Computed values

* orthorhombic Ag1 Au2 Cu3 In3 Y3 in No. 44: GGA-PBEsol unit cell volume 457.5 Å³, number of formula units Z 2
* CsLi2LaI6 in R3: r²SCAN unit cell volume (hexagonal axes) 1236 Å³, number of formula units Z 3
* tetragonal B2 Ge1 Hf2 Ru5 in No. 127: r²SCAN unit cell volume 263.0 Å³, number of formula units Z 2, volume per atom 13.15 Å³
* BaSrTi2O6 in Pmm2: GGA-PBE unit cell volume 128.6 Å³, number of atoms in the cell 10, volume per atom 12.86 Å³
* ReNbB2 in Amm2: PET-OMat-S (machine-learned potential) unit cell volume (Z = 2) 86.35 Å³
* cubic Cu3 Ir1 in No. 221: r²SCAN unit cell volume (4 atoms) 49.14 Å³, volume per atom 12.28 Å³
* Sc3Co2Sn in P4/mmm: GGA-PBEsol unit cell volume 102.2 Å³, number of atoms in the cell 6
* orthorhombic Hg1 Se1 Sn1 Te1 in No. 25: PBE+D3(BJ) unit cell volume 110.6 Å³, number of atoms in the cell 4
* hexagonal Hg1 O5 Ru1 Sr1 in No. 176: r²SCAN unit cell volume (Z = 6) 698.9 Å³
* orthorhombic B4 Fe1 Pd3 in No. 25: DFT-LDA unit cell volume (Z = 1) 74.43 Å³
* TiHfS3Se in P3m1: PBE+D3(BJ) unit cell volume 125.3 Å³, number of formula units Z 1
* Be2Zn2Se3Te in R3m: PBEsol+D3(BJ)+U unit cell volume (hexagonal axes) 482.0 Å³, number of atoms in the cell 24
* orthorhombic As1 B1 Ga5 Sb5 in No. 25: GGA-PBEsol unit cell volume 308.0 Å³, number of atoms in the cell 12, volume per atom 25.67 Å³
* Sc2InN3 in P-3m1: PET-OMAD-S (machine-learned potential) unit cell volume (6 atoms) 69.67 Å³
* hexagonal Hf1 Te2 in No. 186: r2SCAN+rVV10 unit cell volume (Z = 2) 188.1 Å³, volume per atom 31.35 Å³
* RbLiS in P63/mmc: r²SCAN unit cell volume (6 atoms) 151.1 Å³, volume per atom 25.19 Å³
* tetragonal N3 Nb2 Zr1 in No. 139: PET-OMat-S (machine-learned potential) unit cell volume 137.9 Å³, number of formula units Z 2
* TlCuFe2S4 in Fmm2: HSE06+D3 unit cell volume (Z = 4) 824.0 Å³
* Tl2Cd2(SO4)3 in P213: optB86b-vdW unit cell volume 1107 Å³, number of formula units Z 4
* CdInBr3 in Pnma: r²SCAN unit cell volume (20 atoms) 621.2 Å³
* rhombohedral Se2 Sn1 in No. 166: rev-vdW-DF2 unit cell volume (hexagonal axes, 9 atoms) 242.6 Å³
* tetragonal Br4 Mn1 Rb2 in No. 139: r²SCAN (remark: not the ground state) unit cell volume (Z = 2) 485.6 Å³
* tetragonal Cd1 Fe1 O2 in No. 123: RPBE unit cell volume 49.95 Å³, number of atoms in the cell 4
* rhombohedral Al6 Bi2 C12 Hf3 Na1 Zr6 in No. 166: r²SCAN unit cell volume (hexagonal axes, 90 atoms) 1253 Å³
* YInSn2 in Cmmm: r²SCAN unit cell volume 427.0 Å³, number of atoms in the cell 16, volume per atom 26.69 Å³
* triclinic Ga1 S2 in No. 2: HSE06+D3 unit cell volume (6 atoms) 139.6 Å³
* tetragonal Al3 Co4 Ti1 in No. 139: GGA-PBEsol unit cell volume 185.5 Å³, number of atoms in the cell 16
* tetragonal Au3 Pt1 in No. 139: HSE unit cell volume 135.3 Å³, number of atoms in the cell 8, volume per atom 16.91 Å³
* tetragonal Ge4 V1 W1 in No. 123: GGA-PBEsol unit cell volume 87.48 Å³, number of atoms in the cell 6, volume per atom 14.58 Å³
* trigonal C3 Mo1 Nb2 in No. 164: r²SCAN unit cell volume (6 atoms) 65.64 Å³
* GeSiC2 in R3m: GGA-PBEsol unit cell volume (hexagonal axes) 138.5 Å³, number of formula units Z 3
* orthorhombic Br3 Cl1 Cs2 Mg1 in No. 71: r²SCAN unit cell volume 495.3 Å³, number of formula units Z 2